Computed values

- Na3Cu4S4 [Pbam]: DFT-r2SCAN E above hull 0.0 meV per atom, crystal binding energy relative to isolated atoms 3.54 eV/atom, DOS at the Fermi level 0.29 per eV per atom, Sommerfeld constant without mass enhancement 7.6 mJ/(mol K²), ρ_calc 3.88 g/cm³
- PtPd3Sr2Ge4 [P-4m2]: DFT-r2SCAN E above hull 31 meV per atom, crystal binding energy relative to isolated atoms 4.45 eV/atom, DOS at the Fermi level 0.44 per eV per atom, Sommerfeld constant without mass enhancement 10.3 mJ/(mol K²), ρ_calc 8.24 g/cm³, formation energy with SOC -0.731 eV/atom
- Au3Cu2Ta [P4/mmm]: DFT-r2SCAN E above hull 39 meV per atom, crystal binding energy relative to isolated atoms 4.38 eV/atom, DOS at the Fermi level 0.49 per eV per atom, Sommerfeld constant without mass enhancement 6.96 mJ/(mol K²), ρ_calc 16.11 g/cm³, formation energy with SOC -0.066 eV/atom
- Al5CuPd4 [P4/mmm]: DFT-r2SCAN E above hull 28 meV per atom, crystal binding energy relative to isolated atoms 4.59 eV/atom, DOS at the Fermi level 0.25 per eV per atom, Sommerfeld constant without mass enhancement 6.0 mJ/(mol K²), ρ_calc 7.42 g/cm³
- In3IrCa [Pnma]: DFT-r2SCAN E above hull 35 meV per atom, crystal binding energy relative to isolated atoms 3.75 eV/atom, DOS at the Fermi level 0.49 per eV per atom, Sommerfeld constant without mass enhancement 5.75 mJ/(mol K²), ρ_calc 8.14 g/cm³, formation energy with SOC -0.464 eV/atom
- SnV4SiC2 [P-6m2]: DFT-r2SCAN E above hull 117 meV per atom, crystal binding energy relative to isolated atoms 5.70 eV/atom, DOS at the Fermi level 0.62 per eV per atom, Sommerfeld constant without mass enhancement 11.76 mJ/(mol K²), ρ_calc 6.33 g/cm³, formation energy with SOC -0.466 eV/atom
- FeCoRuGe [F-43m]: DFT-r2SCAN E above hull 47 meV per atom, crystal binding energy relative to isolated atoms 5.09 eV/atom, DOS at the Fermi level 0.22 per eV per atom, Sommerfeld constant without mass enhancement 2.12 mJ/(mol K²), ρ_calc 9.57 g/cm³
- Al3AgY2 [Fmmm]: DFT-r2SCAN E above hull 30 meV per atom, crystal binding energy relative to isolated atoms 4.14 eV/atom, DOS at the Fermi level 0.57 per eV per atom, Sommerfeld constant without mass enhancement 8.04 mJ/(mol K²), ρ_calc 4.71 g/cm³
- Zn3Pt2Ca3 [Pnma]: DFT-r2SCAN E above hull 6 meV per atom, crystal binding energy relative to isolated atoms 3.47 eV/atom, DOS at the Fermi level 0.39 per eV per atom, Sommerfeld constant without mass enhancement 7.36 mJ/(mol K²), ρ_calc 6.77 g/cm³, formation energy with SOC -0.700 eV/atom
- Al6PdSi2 [P-62m]: DFT-r2SCAN E above hull 92 meV per atom, crystal binding energy relative to isolated atoms 4.02 eV/atom, DOS at the Fermi level 0.25 per eV per atom, Sommerfeld constant without mass enhancement 5.31 mJ/(mol K²), ρ_calc 3.74 g/cm³
- Mo2TaTe6 [C2/m]: r2SCAN+rVV10 E above hull 60 meV per atom, crystal binding energy relative to isolated atoms 4.22 eV/atom, DOS at the Fermi level 0.21 per eV per atom, Sommerfeld constant without mass enhancement 4.50 mJ/(mol K²), ρ_calc 7.94 g/cm³, formation energy with SOC -0.282 eV/atom
- La3CaSe4 [Pm-3m]: r2SCAN+rVV10 E above hull 33 meV per atom, crystal binding energy relative to isolated atoms 5.47 eV/atom, DOS at the Fermi level 0.47 per eV per atom, Sommerfeld constant without mass enhancement 8.88 mJ/(mol K²), ρ_calc 5.80 g/cm³